Simulation summary

## tetragonal intermetallic NbPd$_{12}$Ga$_{3}$ (space group P4/mmm)
r²SCAN results
interband ε2 (0.5 eV): 47
interband ε2 (0.75 eV): 39
interband ε2 (1 eV): 35
interband ε2 (1.25 eV): 37
interband ε2 (1.5 eV): 39
interband ε2 (2 eV): 36

## trigonal Ba2 Br1 H3 (space group P-3m1)
diffusion Monte Carlo on cohesion (with LDA's fixed nodes) results
cohesive energy by diffusion Monte Carlo: 3.32 eV per atom

## tetragonal intermetallic AcCuGa$_{6}$ (space group P4/mmm)
r²SCAN results
resistivity times mean free path along worst axis: 30.7 ×10⁻¹⁶ Ω m²

## rhombohedral Cd3 Se2 Te3 Zn2 (space group R3m), biaxial ε$_{∥}$ = -0.75%, (0001) plane
PBEsol results
volume: 28.9 Å³/atom

## TiMnNi2Pt2Al2 (space group P-4m2)
r²SCAN results
magnetic moment: 0.66 μB/atom

## Y2InAl2 (space group Cmmm)
r²SCAN results
field gradient Vzz (Al): 1.29 ×10²¹ V/m²
field gradient's asymmetry (Al): 0.82
quadrupole coupling size (Al): 4.56 MHz
highest NQR line (Al): 1.24 MHz

## hexagonal calcium germanide (Ca$_{3}$Ge$_{4}$) (space group P6$_{3}$/m), N incorporated on the Ge sublattice (N$_{\mathrm{Ge}}$), Wyck. 12i, x/a = 0.09, y/b = 0.35, z/c = 0.1
r2SCAN with HSE06 band edges results
remark: further charges may be stable
transition level above valence band (+1/-1): 0.61 eV
transition level below conduction band (+1/-1): 0.09 eV

## tetragonal intermetallic MgRuSn$_{4}$ (space group I4/mcm)
r²SCAN results
colour CIELAB (L*): 81
colour CIELAB (a*): 0.00
colour CIELAB (b*): 3
colour CIELAB (C*): 3

## tetragonal As4 Pb2 Si1 Sn1 (space group I-4)
sX-LDA results
calculated band gap: 0.27 eV

## orthorhombic silver copper indium sulfide (Ag$_{2}$CuInS$_{4}$) (space group Fmm2)
PET-OMat-S (machine-learned potential) results
volume: 22.5 Å³/atom

## monoclinic Ca1 Fe1 La1 O6 Ta1 (space group Pc)
r2SCAN+U results
remark: without LO-TO splitting
highest zone-center phonon: 765 cm-1

## Na4Ga3Si3O12Cl (space group P-43n)
r2SCAN shifted to the HSE06 gap results
onset of direct absorption at 10 per μm: 7.12 eV
direct absorption at 589 nm: 0.00 per μm
efficiency of an ideal solar cell 0.5 μm thick by direct absorption: 0.0 %

## trigonal intermetallic Mg$_{3}$TiZn$_{8}$ (space group P3m1)
r²SCAN results
plasma frequency: 2.63 eV
rms Fermi velocity: 3.38 ×10⁵ m/s
resistivity times mean free path: 26.2 ×10⁻¹⁶ Ω m²
lowest plasma frequency: 2.04 eV
highest plasma frequency: 2.88 eV
resistivity times mean free path along best axis: 22.3 ×10⁻¹⁶ Ω m²

## hexagonal lanthanum(III) oxide (space group P-3m1), N incorporated on the O sublattice (N$_{\mathrm{O}}$)
HSE06 results
remark: the host may rearrange around N_O(+2); N_O(+3) may not be converged
metastable transition level above valence band (+3/+2): 1.60 eV
metastable transition level below conduction band (+3/+2): 3.70 eV

## Co10TiAl (space group Imm2)
PET-OMat-S (machine-learned potential) results
bulk modulus: 169 GPa

## LiGa2SbTe2 (space group I-4m2)
r2SCAN+rVV10 results
formation energy: -0.53 eV/atom